Computed values

Ni6Pt5Ga (Immm, No. 71)
functional: r²SCAN
density of states at the Fermi level with spin-orbit coupling: 1.08 per eV per atom

W2MoAl4Ge2 (C2, No. 5)
functional: r²SCAN
density of states at the Fermi level with spin-orbit coupling: 0.30 per eV per atom

Y6SbSe5 (C2/m, No. 12)
functional: r2SCAN+rVV10
density of states at the Fermi level with spin-orbit coupling: 0.43 per eV per atom

Mg2MnAu8 (C2/m)
functional: r²SCAN
density of states at the Fermi level with spin-orbit coupling: 0.27 per eV per atom

LaSn2Bi (P4/mmm, No. 123)
functional: r2SCAN+rVV10
density of states at the Fermi level with spin-orbit coupling: 0.63 per eV per atom

Sc5AuZn4 (P4/mmm)
functional: r²SCAN
density of states at the Fermi level with spin-orbit coupling: 0.70 per eV per atom

Y3AuIn3Ge2 (P-62m, No. 189)
functional: r²SCAN
density of states at the Fermi level with spin-orbit coupling: 0.56 per eV per atom

NbRuPt2 (P4/mmm)
functional: r²SCAN
density of states at the Fermi level with spin-orbit coupling: 0.67 per eV per atom
cohesion energy calculated with SO coupling: 6.26 eV/atom